DFT results

| crystal | symmetry | theory | mean distance from Hf to its 14 nearest neighbours [Å] |
|---|---|---|---|
| Hf3NbSn2 | #38 | r²SCAN | 3.223 |